compound  symmetry  system  method  result  experimental value
KMgSb  #129  at 600 K  r2SCAN+rVV10  κ-weighted median phonon group velocity for transport along the least conductive direction 1.1 km/s; median relaxation time of heat-carrying phonons along the lowest-κ direction 6.8 ps  -
Ta2Fe3Ge2  R3m  -  r2SCAN  shear modulus μ 125 GPa; E 317 GPa  -
La3Ru2Ga4  C2/m  -  r2SCAN  Ru–Ga nearest-neighbor distance 2.47 angstrom; La–Ru nearest-neighbor distance 2.94 angstrom; La–Ga nearest-neighbor distance 3.22 angstrom  -
Ga3AlN4  #121  -  PBEsol on HSE06 bands + spin-orbit coupling  directionally averaged electron mobility at 300 K 1237 cm²/Vs; μe in the basal plane at 300 K 1262 cm²/Vs; 300 K electron mobility along the crystallographic c-axis 1187 cm²/Vs; μn (∥ stress, 300 K) 1187 cm²/Vs; mean transverse electron mobility (⊥ to the loading axis, 300 K) 1262 cm²/Vs  Al0.25Ga0.75N (alloy, amorphous): electron mobility 63.1 cm²/(V s) (film, 4.6e+10 carriers per cm³, Hall mobility, undoped, pulsed laser deposited)
BaLuCuS3  #63  -  r2SCAN  Cu–S nearest-neighbor distance 2.32 angstrom; Lu–S nearest-neighbor distance 2.66 angstrom; Ba–S nearest-neighbor distance 3.13 angstrom  -
Sr2ScGaS5  Cmc21  Ga on Sc's site  r2SCAN with HSE06 band edges  (0/+1) defect level above the top of the valence band 0.46 eV; donor ionization energy (0/+1) 2.47 eV; acceptor ionization energy (-1/0) 2.56 eV; (-1/0) defect level below the bottom of the conduction band 0.37 eV; (-2/-1) defect level above the top of the valence band 2.80 eV; (-2/-1) defect level below the bottom of the conduction band 0.13 eV  -
WAl  #123  on the lattice of TiAl  HSEsol  N(E) within ~0.2 eV of EF 0.584 states/eV per atom; ⟨vF⟩ 7.271 10⁵ m/s  -
NbNiRhZn  #119  -  r2SCAN  imaginary part of the dielectric constant due to interband transitions at 0.5 eV 70; imaginary part of the dielectric constant due to interband transitions at 0.75 eV 45; imaginary part of the dielectric constant due to interband transitions at 1 eV 39; imaginary part of the dielectric constant due to interband transitions at 1.25 eV 31; imaginary part of the dielectric constant due to interband transitions at 1.5 eV 30; imaginary part of the dielectric constant due to interband transitions at 2 eV 28  -